According to r²SCAN, Ta2RuPtSn2 (I-42d) has a pressure coefficient of the band gap dE_g/dP of 1.4 meV/GPa, a theoretical hydrostatic deformation potential of the gap (dE_g/dlnV) of -0.25 eV, a theoretical aV (lowest direct gap) of -0.07 eV and a bulk modulus of 183 GPa.